Simulation summary

ScCuS2 in P3m1, #156, temperature: 300; self-consistent phonons (a learned potential corrected by r2SCAN, on DFT's structure as the potential relaxed it when warm); vibrational contribution to the free energy at 300 K by SCPH with an interatomic potential corrected to the r2SCAN level: -4.9 meV atom⁻¹; vibrational entropy at 300 K by SCPH in a potential corrected to r2SCAN: 115.6 J/(mol K); dynamical stabilization temperature (SCPH, r2SCAN-corrected potential): 0.0 K; lattice anharmonicity σ at 300 K (SCPH with an r²SCAN-corrected force field, zero-point effects omitted): 0.29